At the r²SCAN level, Sc2Pt4SnSi in Amm2 shows a Sc 3d PDOS at EF (states/eV/Sc atom) of 0.27, a Pt 5d PDOS at EF (states/eV/Pt atom) of 0.17, a Sn 5s PDOS at EF (states/eV/Sn atom) of 0.031, a Sn 5p PDOS at EF (states/eV/Sn atom) of 0.24 and a Si 3p PDOS at EF (states/eV/Si atom) of 0.26.
At the r2SCAN+U level, AlTiO3 in P1 shows a √⟨u_a²⟩ of O at 298 K of 0.063 Å, an rms displacement of O along the b axis at 298 K of 0.064 Å and a u_rms of O along c at 298 K of 0.066 Å.